DFT results

DFT-r2SCAN predicts that La2Be2O5 (C2/c) (remark: without LO-TO splitting) has a top optical phonon of 831 cm⁻¹. DFT-PBEsol predicts that the chromium cadmium indium fluoride CrCdInF6 (P312) (at the lattice parameters of MoCdInF6) (remark: without LO-TO splitting) has a top optical phonon of 470 cm⁻¹. PET-MAD-S 1.6 (machine-learned potential) predicts that B2 Ga2 P3 Sb1 (R3m) (remark: without LO-TO splitting) has a top optical phonon of 747 cm⁻¹. rigid-ion Morse (force field) gives alpha-strontium metasilicate (C2/c) ((100)-plane biaxial strain: +0.8%) (remark: without LO-TO splitting) a top optical phonon of 1009 cm⁻¹. BLYP predicts that V2MoFe intermetallic (Fm-3m) (remark: without LO-TO splitting) has a top optical phonon of 240 cm⁻¹. MACE-MPA-0+D3(BJ) (machine-learned potential) gives stannite-type Cu2HgGeS4 (sheared by +1.12% between the [001] and [110] axes) (remark: without LO-TO splitting) a top optical phonon of 351 cm⁻¹. r2SCAN+U predicts that Ti2V4O9 (P-3c1) (remark: without LO-TO splitting) has a top optical phonon of 667 cm⁻¹. DFT-r2SCAN predicts that La2Ag4ZnIn3 intermetallic (Amm2) (sheared by +2.25% between the [100] and [010] axes) (remark: without LO-TO splitting) has a top optical phonon of 218 cm⁻¹.